DFT results

When a nickel-for-vanadium substitution in monoclinic Sr2VN3 (space group C2/c) is calculated with r2SCAN with HSE06 band edges (remark: further charges may be stable), the double donor level (2+/+) above E_v is 0.63 eV, the double donor level (2+/+) below E_c is 1.90 eV, the transition level (+/-) above E_v is 1.50 eV, the transition level (+/-) below E_c is 1.04 eV, the double acceptor level (-/2-) above E_v is 1.56 eV and the double acceptor level (-/2-) below E_c is 0.97 eV.
We ran r2SCAN+rVV10 on sanguite (potassium trichlorocuprate(II)) (300 K) and found that its κ_L along a is 0.58 W/mK, its κ_L along b is 0.56 W/mK and its phonon thermal conductivity parallel to c is 0.76 W/mK.
We ran r2SCAN+D4 on orthorhombic niobium oxytrifluoride (NbOF3) (space group P212121) and found that its B_0 is 38 GPa.
We ran WC on hexagonal scandium disilicide (ScSi2) (space group P6/mmm) and found that its D(E) averaged from about 0.2 eV below to about 0.2 eV above E_F is 0.606 states/eV per atom and its ⟨v_F⟩ is 6.081 10⁵ m/s.
We ran PBEsol+DMFT on cubic Co3PtN (space group Pm-3m) (ε_biax = +2% in the (001) plane, all other strains zero) and found that its long-time d-shell moment in the paramagnet (maximum over sites) is 1.033 μB, its largest instantaneous d-shell magnetic moment is 1.697 μB and its quasiparticle mass renormalisation is 2.733.
We ran r2SCAN+U on Rb2HgNpBr6 (space group R3) and found that its absolute value of the spin moment μ_S at the Np site (SOC included) is 2.85 μB and its total spin moment M_spin with spin–orbit coupling (SOC) is 2.88 μB per formula unit.
When P42/nmc HfO2(001) deposited on P4/nmm LiOH(001) is calculated with r2SCAN+rVV10, the interface separation energy is 0.66 J m-2, the shortest interfacial contact distance is 1.62 Å and the interface dipole is 3.71 eV.
When rhombohedral CeEuN2 (space group R-3m) is calculated with r2SCAN meta-GGA, the average imaginary part of the interband relative permittivity (800–2500 nm) is 9.2.
When triclinic LaO2 (space group P-1) is calculated with r2SCAN meta-GGA, the centroid of the La-projected phonon DOS is 138 cm⁻¹ and the centroid of the O-projected phonon DOS is 347 cm⁻¹.
When monoclinic Zn3Mo2O9 (space group P21/m) is calculated with HSE06 hybrid DFT, the calculated minimum vertical gap between the valence and conduction bands is 4.55 eV and the calculated band gap with SOC is 4.44 eV.
We ran a fit to the RPA's screening (on r2SCAN's bands) on monoclinic CaPdO2 (space group C2/m) and found that its range-separation parameter μ is 1.44 Å⁻¹.
When β-zirconium monosilicide (uniaxial [100] strain of +2.25%) is calculated with r2SCAN-L, the D(E) averaged from about 0.2 eV below to about 0.2 eV above E_F is 0.276 states/eV per atom, the ⟨v_F⟩ is 4.534 10⁵ m/s, the strain-induced change in total energy is 4.455 meV atom⁻¹ and the uniaxial stress σ (positive in tension) is 3.689 GPa.
We ran r2SCAN+rVV10 on monoclinic La5GeS5 (space group C2/m) and found that its reflectance trough wavelength is 540 nm and its dip reflectivity R_dip is 19 %.
When interstitial Si in YSi3N5 (space group P212121) is calculated with HSE06 hybrid DFT, the transition level (4+/2+) above E_v is 1.91 eV, the transition level (4+/2+) below E_c is 3.23 eV, the double donor level (2+/+) above E_v is 2.49 eV, the double donor level (2+/+) below E_c is 2.66 eV, the donor level (+/0) above E_v is 3.14 eV and the donor level (+/0) below E_c is 2.01 eV.
We ran r2SCAN+U on Ce4MgTi3O12 (space group P-1) and found that its E_form is -3.58 eV atom⁻¹.
We ran r2SCAN with spin–orbit coupling on tetragonal V2PtGe (space group P4/mmm) and found that its magnetocrystalline anisotropy energy per unit volume is -2.13 MJ/m³ and its E_MCA is -0.38 meV per magnetic atom.
When rhombohedral BiZn2Mn2AlTe4 (space group R3m) is calculated with r2SCAN+rVV10, the maximum atomic magnetic moment μ_max is 4.33 μB, the μ_0M is 0.00 T and the FM stabilisation energy against the most favourable competing order is -90 meV per magnetic atom.
When orthorhombic rhodium tetrafluoride (RhF4) (space group Fdd2) (600 K) is calculated with r2SCAN meta-GGA, the κ_L is 2.4 W/mK, the isotopically pure lattice thermal conductivity is 2.4 W/mK, the lattice thermal conductivity of a polycrystal with 100 nm grains is 1.9 W/mK, the phonon thermal diffusivity D_ph is 0.77 mm²/s, the constant-volume volumetric heat capacity ρc_v is 3.09 MJ/(m³ K) and the heat-capacity-weighted anharmonic linewidth (% of frequency) is 5.2.
When a random alloy of MgSe0.489S0.511 (space group F-43m) is calculated with r2SCAN+rVV10, the E_mix is 5.6 meV atom⁻¹, the interaction parameter Ω is 0.045 eV per shared site, the volumetric mass density is 2.72 g/cm³ and the excess volume over the linear Vegard interpolation between end members is -0.1 %.
When neutral interstitial strontium in monoclinic Sr2CaAg2Al7 (space group C2/m) (supercell size: 36 atoms, reference: pure elements) is calculated with vdW-DF-cx (remark: doubtful: it includes the strain energy of another functional's geometry), the formation energy is 2.31 eV.
When monoclinic MgPd2Ag (space group C2/m) is calculated with PET-OMAD-S (machine-learned potential), the mean atomic volume is 15.4 Å³ per atom.
We ran r2SCAN meta-GGA on monoclinic NaCuSnS3 (space group P21/m) and found that its hole eff. mass (b direction) is 0.41 m₀.
We ran HSE06 with spin–orbit coupling on CB electrons in monoclinic Cd2Sn2AsP3 (space group C2) and found that its Seebeck coefficient (1e+18 cm⁻³ doping, 900 K) is -322 μV K⁻¹ and its Seebeck coefficient (1e+19 cm⁻³ doping, 900 K) is -151 μV K⁻¹.
We ran HISS on monoclinic Zr2Ir2Cu (space group C2/c) (remark: doubtful: it relaxed to a cell whose proportions differ from the given one's by over 8%) and found that its calculated bandgap is 0.00 eV.
We ran r2SCAN meta-GGA on rhombohedral Sc4CuAgGa2 (space group R-3m) and found that its ε″ (interband, 3 eV) is 11 and its ε″ (interband, 5 eV) is 9.1.
When CB electrons in monoclinic Cd2Ge2As3P (space group C2) is calculated with HSE06 with spin–orbit coupling, the maximum PF/τ at 600 K with a Seebeck coefficient of at least 100 μV/K in magnitude is 2.5 ×10¹⁰ W/(m K² s).
We ran SevenNet-0 (machine-learned potential) on YCo2Ge (space group Cmcm) and found that its E_form is -0.50 eV atom⁻¹.
When monoclinic Ba3OSe2 (space group C2/c) is calculated with r2SCAN+rVV10, the mean Bader effective charge Q_B of Ba is 1.45 e, the mean Bader effective charge Q_B of O is -1.45 e and the mean Bader effective charge Q_B of Se is -1.45 e.
When orthorhombic LuNiSi2 (space group Cmcm) is calculated with r2SCAN meta-GGA, the majority-minus-minority spin polarisation of the current is 0.00 %, the smallest principal value of the plasma frequency tensor is 4.01 eV, the ħω_p (largest principal component) is 5.28 eV, the product of bulk resistivity and electron mean free path is 14.6 10⁻¹⁶ Ω m², the ρλ along the best axis is 12.5 10⁻¹⁶ Ω m² and the worst-axis ρλ product is 20.1 10⁻¹⁶ Ω m².
When rhombohedral Ta3WSeS7 (space group R3m) is calculated with r2SCAN+rVV10, the ρλ product along the least favorable axis is 498 ×10⁻¹⁶ Ω m² and the transport spin polarisation is 12 %.
We ran DFT-LDA on monoclinic W4SeTe7 (space group Pm) (uniaxial [100] strain of +1.6%) and found that its electron effective mass m* is 0.55 m₀.
We ran DFT (PBEsol) on cubic ZnTiBr6 (space group Fm-3m) and found that its Hill shear modulus is 15.01 GPa, its aggregate Young's modulus Y (VRH) is 39.69 GPa, its second-order elastic constant C11 is 64.62 GPa, its second-order elastic constant C12 is 23.65 GPa and its second-order elastic constant C44 is 12.16 GPa.